Computed values

| Crystal | Symmetry | Case | Method | Workfunction [eV] |
|---|---|---|---|---|
| BaSr | I4₁/amd | (110) slab, 10.1 Å slab | DFT-r2SCAN | 2.44 |
| TaNb4C4 | I4/m | (001) surface | DFT-r2SCAN | 3.73 |
| Ca2PtCu | P21/m | (20-1) surface | DFT-r2SCAN | 2.87 |
| B1 terbium monoantimonide | - | (111) slab, outermost layer a half layer of Tb, subsurface Sb | r2SCAN+rVV10 | 2.31 |
| V₂Rh₃Ir₃ | Amm2 | (100) slab, outermost layer VRh₂Ir, subsurface VRhIr₂ | DFT-r2SCAN | 5.14 |
| Sc₂Nb₃Ge₄ | Pnma | (100) slab, outermost layer 3 Ge, subsurface 3 Nb | DFT-r2SCAN | 3.86 |
| Co4Rh | I4/m | (231) surface | DFT-r2SCAN | 4.71 |
| Ti₂Ru₃Ni₂Al₃ | P4mm | (110) slab, 4.3 Å slab | DFT-PBEsol | 4.65 |
| Mn₃Sn₂ | Pnma | (101) slab, outermost layer Sn, subsurface 2 Mn | DFT-r2SCAN | 4.40 |
| Sc₂AuGa₂ | P4/mbm | (110) slab, outermost layer a half layer of Au, subsurface Sc | DFT-r2SCAN | 4.00 |
| ScHfOs₂ | Fm-3m | (210) slab | DFT-r2SCAN | 3.94 |
| Er₃CoSi₃ | C2/m | (010) slab, outermost layer Er₃CoSi₃, subsurface Er₃CoSi₃ | DFT-r2SCAN | 3.76 |
| ZrFe₄Si₂ | Pnnm | (021) slab | DFT-r2SCAN | 4.14 |
| Ca₂Pt₂Ge | C2/c | (001) slab, outermost layer a half layer of Ge, subsurface Ca | DFT-r2SCAN | 2.97 |
| Mg₃Rh₄Sb | R-3m | (0001) slab, outermost layer Mg, subsurface Rh | DFT-r2SCAN | 3.59 |
| LaYbSe₃ | Cmcm | (011) slab, outermost layer Se, subsurface Se, Se and La₂Yb₂ | r2SCAN+rVV10 | 6.08 |